First-principles data

AlMoWTi(110) surface (F-43m, No. 216), slab thickness = 4.4 Å
functional: PBEsol+DMFT
electronic heat capacity coefficient γ: 16.200 mJ/(mol K²)

TiNiAs (P-62m)
functional: DFT (r2SCAN)
energy above hull: 22 meV/atom
cohesive energy: 4.87 eV/atom
states at Fermi level: 0.17 per eV per atom
unenhanced Sommerfeld coefficient: 1.20 mJ/(mol K²)
density: 7.33 g/cm³